cubic NbSrO3, dilute Cr solute
functional: r2SCAN
remark: it replaces Nb
heat of solution at saturation: 0.18 eV
change of volume: -7.2 Å³ per solute atom
solute moment: 2.3 μB